First-principles data

Compound, Symmetry, Functional, Result
AgHg2InS4, "I-42m, No. 121", DFT (PBEsol), unit cell volume 394.9 Å³; number of formula units Z 2; volume per atom 24.68 Å³
SrBeSbH, "P3m1, No. 156", DFT (PBEsol), unit cell volume (Z = 1) 73.57 Å³